Computed values

We ran r²SCAN on monoclinic mercury cadmium zinc antimonide (HgCd2ZnSb4) (Pc) and found that its highest principal lattice thermal conductivity (LTC) at 300 K from an r2SCAN phonon BTE calculation is 0.51 W/(m·K).